compound & symmetry & system & functional & mean isomer shift against Ir metal [mm/s] \\
\hline
Ir$_5$In$_7$ & I4mm, #107 & 193Ir Mössbauer spectrum & DFT (r2SCAN) & -0.58 \\
Ir3Ge4 & C2/m & 193Ir Mössbauer spectrum & DFT (r2SCAN) & -0.11 \\